DFT-PBEsol predicts that Pt2CdB (P-3m1) has a resistivity–mean free path product in the basal plane of 24.62 10⁻¹⁶ Ω m² and a ρλ along the c-axis of 10.90 10⁻¹⁶ Ω m².
DFT (r2SCAN) predicts that Ca2AgCd (P4/mmm) (in the Ca2AgIn lattice) has a resistivity–mean free path product in the basal plane of 9.988 10⁻¹⁶ Ω m² and a ρλ along the c-axis of 10.54 10⁻¹⁶ Ω m².
DFT-PBEsol predicts that Ti2AuNiAl2 (P-6m2) has a resistivity–mean free path product in the basal plane of 24.89 10⁻¹⁶ Ω m², a ρλ along the c-axis of 4.283 10⁻¹⁶ Ω m², a ν (Hill average) of 0.321, a longitudinal sound velocity v_l (polycrystalline) of 5.450 km s⁻¹, a v_t (polycrystal) of 2.801 km s⁻¹ and a θ_D from elastic constants of 380.0 K.
SG4 gives LaSn2 (P-3m1) (in the SrSn2 lattice) a resistivity–mean free path product in the basal plane of 11.49 10⁻¹⁶ Ω m² and a ρλ along the c-axis of 13.45 10⁻¹⁶ Ω m².
DFT-PBEsol gives YHfNi (P4/nmm) a resistivity–mean free path product in the basal plane of 12.11 10⁻¹⁶ Ω m², a ρλ along the c-axis of 16.63 10⁻¹⁶ Ω m², a ν (Hill average) of 0.325, a longitudinal sound velocity v_l (polycrystalline) of 4.063 km s⁻¹, a v_t (polycrystal) of 2.069 km s⁻¹ and a θ_D from elastic constants of 250.6 K.
DFT-PBEsol predicts that Zr2AlSb3 (P-4m2) has a resistivity–mean free path product in the basal plane of 15.93 10⁻¹⁶ Ω m², a ρλ along the c-axis of 126.2 10⁻¹⁶ Ω m², a ν (Hill average) of 0.220, a longitudinal sound velocity v_l (polycrystalline) of 5.180 km s⁻¹, a v_t (polycrystal) of 3.104 km s⁻¹ and a θ_D from elastic constants of 364.8 K.
vdW-DF-C09 gives RhCu2 (P-3m1) a resistivity–mean free path product in the basal plane of 6.765 10⁻¹⁶ Ω m² and a ρλ along the c-axis of 7.986 10⁻¹⁶ Ω m².
DFT (r2SCAN) predicts that SrNiCuGa (R3m) has a resistivity–mean free path product in the basal plane of 8.513 10⁻¹⁶ Ω m² and a ρλ along the c-axis of 36.01 10⁻¹⁶ Ω m².